DFT results

Crystal; Space group; Case; Functional; Result
BeSnN2; I-42d; 119Sn Mössbauer spectrum; r2SCAN; "isomer shift at Sn nuclei (CaSnO3 or SnO2 standard) 1.05 mm/s; electric quadrupole splitting at the tin nucleus -0.17 mm/s; Sn-site Vzz 2.07 ×10²¹ V/m²; quadrupole asymmetry parameter for tin 0.00"
ThNiSn; F-43m; 119Sn Mössbauer spectrum; r2SCAN; "isomer shift at Sn nuclei (CaSnO3 or SnO2 standard) 1.77 mm/s; electric quadrupole splitting at the tin nucleus 0.00 mm/s"
cubic Cs2SnBr6; -; 119Sn Mössbauer resonance; r2SCAN+rVV10; "isomer shift at Sn nuclei (CaSnO3 or SnO2 standard) 1.03 mm/s; electric quadrupole splitting at the tin nucleus 0.00 mm/s"
Sr2SnSi2; Cmmm, No. 65; 119Sn Mössbauer resonance; r2SCAN; "isomer shift at Sn nuclei (CaSnO3 or SnO2 standard) 2.40 mm/s; electric quadrupole splitting at the tin nucleus 2.13 mm/s; Sn-site Vzz -23.6 ×10²¹ V/m²; quadrupole asymmetry parameter for tin 0.73"
Zr8Sn; I4/mmm, No. 139; 119Sn Mössbauer resonance; r2SCAN; "isomer shift at Sn nuclei (CaSnO3 or SnO2 standard) 1.54 mm/s; electric quadrupole splitting at the tin nucleus 0.32 mm/s; Sn-site Vzz -3.91 ×10²¹ V/m²; quadrupole asymmetry parameter for tin 0.00"
Sr2Pt3Zn4Sn; P-4m2, No. 115; 119Sn Mössbauer resonance; r2SCAN; "isomer shift at Sn nuclei (CaSnO3 or SnO2 standard) 1.82 mm/s; electric quadrupole splitting at the tin nucleus 0.94 mm/s; Sn-site Vzz -11.3 ×10²¹ V/m²; quadrupole asymmetry parameter for tin 0.00"
La5Sc4Sn4; I4/m, No. 87; 119Sn Mössbauer resonance; r2SCAN; "isomer shift at Sn nuclei (CaSnO3 or SnO2 standard) 1.81 mm/s; electric quadrupole splitting at the tin nucleus 0.34 mm/s; Sn-site Vzz -3.62 ×10²¹ V/m²; quadrupole asymmetry parameter for tin 0.96"
Sr4SnBiO; Cmcm; 119Sn Mössbauer spectrum; r2SCAN+rVV10; "isomer shift at Sn nuclei (CaSnO3 or SnO2 standard) 1.98 mm/s; electric quadrupole splitting at the tin nucleus -0.97 mm/s; Sn-site Vzz 11.5 ×10²¹ V/m²; quadrupole asymmetry parameter for tin 0.34"
Zn2Ga5Sn; Immm, No. 71; 119Sn Mössbauer resonance; r2SCAN; "isomer shift at Sn nuclei (CaSnO3 or SnO2 standard) 2.92 mm/s; electric quadrupole splitting at the tin nucleus -0.19 mm/s; Sn-site Vzz 2.18 ×10²¹ V/m²; quadrupole asymmetry parameter for tin 0.64"
Ti12Ga3Sn; Pmmm, No. 47; 119Sn Mössbauer resonance; r2SCAN; "isomer shift at Sn nuclei (CaSnO3 or SnO2 standard) 1.53 mm/s; electric quadrupole splitting at the tin nucleus -0.17 mm/s; Sn-site Vzz 2.10 ×10²¹ V/m²; quadrupole asymmetry parameter for tin 0.10"
RbNdSnBr6; P312, No. 149; 119Sn Mössbauer resonance; r2SCAN+rVV10; "isomer shift at Sn nuclei (CaSnO3 or SnO2 standard) 4.23 mm/s; electric quadrupole splitting at the tin nucleus -0.01 mm/s; Sn-site Vzz 0.143 ×10²¹ V/m²; quadrupole asymmetry parameter for tin 0.00"
NiRhSn; P4/nmm, No. 129; 119Sn Mössbauer resonance; r2SCAN; "isomer shift at Sn nuclei (CaSnO3 or SnO2 standard) 1.48 mm/s; electric quadrupole splitting at the tin nucleus 0.35 mm/s; Sn-site Vzz -4.25 ×10²¹ V/m²; quadrupole asymmetry parameter for tin 0.00"
Ba5SnCl5; C2/m, No. 12; 119Sn Mössbauer resonance; r2SCAN+rVV10; "isomer shift at Sn nuclei (CaSnO3 or SnO2 standard) 2.02 mm/s; electric quadrupole splitting at the tin nucleus 0.51 mm/s; Sn-site Vzz 5.34 ×10²¹ V/m²; quadrupole asymmetry parameter for tin 0.98"
Ni4PtSn; P6/mmm, No. 191; 119Sn Mössbauer resonance; r2SCAN; "isomer shift at Sn nuclei (CaSnO3 or SnO2 standard) 1.15 mm/s; electric quadrupole splitting at the tin nucleus 0.83 mm/s; Sn-site Vzz -10.0 ×10²¹ V/m²; quadrupole asymmetry parameter for tin 0.00"
ZnIn4Sn; P21/c, No. 14; 119Sn Mössbauer resonance; r2SCAN; "isomer shift at Sn nuclei (CaSnO3 or SnO2 standard) 2.50 mm/s; electric quadrupole splitting at the tin nucleus 0.51 mm/s; Sn-site Vzz -5.73 ×10²¹ V/m²; quadrupole asymmetry parameter for tin 0.64"
La2Pd5Sn; I4mm, No. 107; 119Sn Mössbauer resonance; r2SCAN; "isomer shift at Sn nuclei (CaSnO3 or SnO2 standard) 1.71 mm/s; electric quadrupole splitting at the tin nucleus -0.46 mm/s; Sn-site Vzz 5.52 ×10²¹ V/m²; quadrupole asymmetry parameter for tin 0.00"
RaSr3Sn4O12; Amm2, No. 38; 119Sn Mössbauer resonance; r2SCAN; "isomer shift at Sn nuclei (CaSnO3 or SnO2 standard) 0.04 mm/s; electric quadrupole splitting at the tin nucleus -0.08 mm/s; Sn-site Vzz 0.84 ×10²¹ V/m²; quadrupole asymmetry parameter for tin 0.71"
In6Sn; R-3, No. 148; 119Sn Mössbauer resonance; r2SCAN; "isomer shift at Sn nuclei (CaSnO3 or SnO2 standard) 2.61 mm/s; electric quadrupole splitting at the tin nucleus 0.42 mm/s; Sn-site Vzz -5.10 ×10²¹ V/m²; quadrupole asymmetry parameter for tin 0.00"
InSn; P4/mmm, No. 123; 119Sn Mössbauer resonance; r2SCAN; "isomer shift at Sn nuclei (CaSnO3 or SnO2 standard) 2.82 mm/s; electric quadrupole splitting at the tin nucleus -0.51 mm/s; Sn-site Vzz 6.11 ×10²¹ V/m²; quadrupole asymmetry parameter for tin 0.00"
Ag2SnTe3; Cmc21, No. 36; 119Sn Mössbauer resonance; r2SCAN+rVV10; "isomer shift at Sn nuclei (CaSnO3 or SnO2 standard) 1.99 mm/s; electric quadrupole splitting at the tin nucleus 0.91 mm/s; Sn-site Vzz -10.1 ×10²¹ V/m²; quadrupole asymmetry parameter for tin 0.75"
SnP2O6; Pbca, No. 61; 119Sn Mössbauer resonance; r2SCAN+rVV10; "isomer shift at Sn nuclei (CaSnO3 or SnO2 standard) 3.51 mm/s; electric quadrupole splitting at the tin nucleus 1.58 mm/s; Sn-site Vzz -19.0 ×10²¹ V/m²; quadrupole asymmetry parameter for tin 0.17"
Ba2Zn4Al3Sn; P-4m2, No. 115; 119Sn Mössbauer resonance; r2SCAN; "isomer shift at Sn nuclei (CaSnO3 or SnO2 standard) 2.03 mm/s; electric quadrupole splitting at the tin nucleus 1.17 mm/s; Sn-site Vzz -14.1 ×10²¹ V/m²; quadrupole asymmetry parameter for tin 0.00"
Sn2BiAs; R-3m, No. 166; 119Sn Mössbauer resonance; r2SCAN+rVV10; "isomer shift at Sn nuclei (CaSnO3 or SnO2 standard) 2.61 mm/s; electric quadrupole splitting at the tin nucleus 0.02 mm/s"
Co2SnGe; P21/c, No. 14; 119Sn Mössbauer resonance; r2SCAN; "isomer shift at Sn nuclei (CaSnO3 or SnO2 standard) 1.77 mm/s; electric quadrupole splitting at the tin nucleus 0.82 mm/s; Sn-site Vzz -9.20 ×10²¹ V/m²; quadrupole asymmetry parameter for tin 0.69"